First-principles data

Crystal, Space group, Theory, Volume of the conventional unit cell [Å³], Number of atoms in the cell
NbGa3, I4/mmm, PBEsol, 123.6, 8